{"compound": "ringwoodite (Mg₂SiO₄)", "method": "r2SCAN, quasi-harmonic to first order, at constant pressure, with the electrons' part, if any", "constant-pressure heat capacity C_p at 300 K computed with the r2SCAN functional [J/(mol K)]": 116.2, "measured": "heat capacity 113 J/(mol K) (ringwoodite, 300 K)"}
{"compound": "Heusler NbCo2Al", "space_group": "Fm-3m", "method": "PBEsol+DMFT", "Sommerfeld coefficient γ [mJ/(mol K²)]": 27.076}